## CsZr₈Te₉ in P6̄m2
r²SCAN results
cell volume V: 470.2 Å³
number of formula units Z: 1

## SrIrSi3 in I4mm
PBE results
cell volume V (10 atoms): 184.6 Å³

## wurtzite GaP
SCAN results
cell volume V: 80.94 Å³
number of formula units Z: 2
volume per atom: 20.24 Å³

## ScPtAg in P2₁/m
HSE06 results
cell volume V: 108.5 Å³
number of formula units Z: 2